We ran r2SCAN+rVV10 on monoclinic CsCaPSe4 in P21/m and found that its nearest neighbours (P–Se) is 2.20 Å, its nearest neighbours (Ca–Se) is 2.95 Å and its nearest neighbours (Cs–Se) is 3.53 Å.

We ran r2SCAN with spin–orbit coupling on monoclinic Sr2Ca3P4 in P21/c (remark: The undoped crystal's own electrons and holes change the coefficient by 10 μV/K or more up to 10¹⁹ per cm³ at 900 K, and the second set's often at heavier doping and lower temperature too. Those values hang on the gap, and on giving electrons and holes the same relaxation time. r2SCAN usually makes a gap too narrow. HSE06 gives these bands a gap of 1.53 eV) and found that its undoped Seebeck coefficient (600 K) is -160 μV/K and its undoped Seebeck coefficient (900 K) is -182 μV/K.

When SrCe2O4 in Pnma is calculated with r2SCAN+U, the net magnetic moment is 0.29 μB per atom.

When orthorhombic yttrium oxyfluoride in Pnma (calculated at 300 K) is calculated with r2SCAN, the lattice thermal conductivity is 8.0 W/(m K), the isotopically pure lattice thermal conductivity is 8.0 W/(m K), the lattice thermal conductivity in 100 nm grains is 5.7 W/(m K), the lattice thermal diffusivity is 3.0 mm²/s, the isochoric heat capacity is 2.63 MJ/(m³ K) and the heat capacity weighted anharmonic linewidth percent of frequency is 2.4.

When trigonal Zr2CuAuGa2 in P3m1 is calculated with r2SCAN, the states at the Fermi level per eV per atom of its element (Zr 4d) is 0.59, the states at the Fermi level per eV per atom of its element (Cu 3d) is 0.088, the states at the Fermi level per eV per atom of its element (Au 5d) is 0.078, the states at the Fermi level per eV per atom of its element (Ga 4s) is 0.005 and the states at the Fermi level per eV per atom of its element (Ga 4p) is 0.10.

We ran HISS on cubic CoPt7 in Fm-3m and found that its volume is 14.8 Å³ per atom.

When N interstitial migration in θ-alumina (q=-3) is calculated with RPA+ on r2SCAN's orbitals (remark: this method missed its lab check), the migration barrier (along [0 1 0]) is 1.47 eV.

We ran r2SCAN+rVV10 on the orthorhombic ruthenium diphosphide (010)/orthorhombic Sr2Sn(001) interface and found that its work of separation is 1.41 J/m², its shortest distance across is 2.77 Å and its interface dipole is 2.61 eV.

When L12 TaRh3 in Pm-3m is calculated with OFR2, the calculated band gap is 0.00 eV.

When ScPt9Al2 in P4/mmm is calculated with r2SCAN, the bulk modulus is 238 GPa.

We ran HSE06 on RbC4O3SF9 in P21/c and found that its calculated least direct gap is 7.61 eV and its calculated band gap with spin-orbit coupling is 7.58 eV.

When orthorhombic Ag2GeTe3 in Cmc21 is calculated with r2SCAN with spin–orbit coupling (remark: The undoped crystal's own electrons and holes change the coefficient by 10 μV/K or more up to 10¹⁸ per cm³ at 300 K, up to 10¹⁹ at 600 K and up to 10²⁰ at 900 K, and the second set's often at heavier doping and lower temperature too. Those values, of which some even have their sign reversed, hang on the gap, and on giving electrons and holes the same relaxation time. r2SCAN usually makes a gap too narrow. HSE06 gives these bands a gap of 0.44 eV), the undoped carriers of each sign (300 K) is 1.7e+17 per cm³, the undoped carriers of each sign (600 K) is 5.1e+18 per cm³ and the undoped carriers of each sign (900 K) is 2.9e+19 per cm³.

When tetragonal BeZnSn2As4 in I-42m is calculated with r2SCAN, the bulk modulus is 66 GPa.

When cubic Sm3Co4Ge13 in Pm-3n is calculated with r2SCAN, the electrons per atom (filled shells, Sm 5d) is 2.4, the band centre from the Fermi level (filled shells, Sm 5d) is -3.60 eV, the electrons per atom (filled shells, Co 3d) is 8.0, the band centre from the Fermi level (filled shells, Co 3d) is -2.06 eV, the electrons per atom (filled shells, Ge 4s) is 1.5 and the band centre from the Fermi level (filled shells, Ge 4s) is -8.44 eV.

We ran r2SCAN+rVV10 on monoclinic Tl3Y2ScTe6 in C2/m and found that its field gradient Vzz (Y) is -0.23 ×10²¹ V/m², its field gradient's asymmetry (Y) is 0.80, its field gradient Vzz (Sc) is -0.56 ×10²¹ V/m², its field gradient's asymmetry (Sc) is 0.66, its quadrupole coupling size (Sc) is 3.00 MHz and its highest NQR line (Sc) is 0.613 MHz.

When trigonal Mg2Ga2SeS4 in P-3m1 is calculated with HSE06+D3, the net magnetic moment is 0.00 μB per atom.